Calculated properties

Crystal & Space group & Theory & Result \\
\hline
monoclinic NiMn2Se4 & C2/m & r2SCAN+rVV10 & theoretical density 6.15 g cm⁻³; cohesive energy (E_coh) 3.89 eV/atom; DOS at EF 0.314 per eV per atom \\
CaAg2 & Imma & r2SCAN & theoretical density 6.15 g cm⁻³; energy relative to the most stable decomposition products -27 meV atom⁻¹; cohesive energy (E_coh) 2.89 eV/atom; DOS at EF 0.36 per eV per atom \\
cubic K2GeBr6 & Fm-3m & rev-vdW-DF2 & theoretical density 3.82 g cm⁻³ \\
NaFe2O4 & P-1 & r2SCAN+U & theoretical density 3.94 g cm⁻³ \\